| compound | system | theory | remark | standard deviation over sites of the vertical level above valence band (charge 0 to -1) [eV] | standard deviation over sites of the vertical level above valence band (charge -1 to 0) [eV] | standard deviation over sites of the vertical level above valence band (charge -1 to -2) [eV] | standard deviation over sites of the vertical level above valence band (charge -2 to -1) [eV] |
|---|---|---|---|---|---|---|---|
| amorphous ZrO2 | Fe on Zr's site | HSE06 | this method missed its lab check; a learned potential made the glass | 0.27 | 0.17 | 0.21 | 0.33 |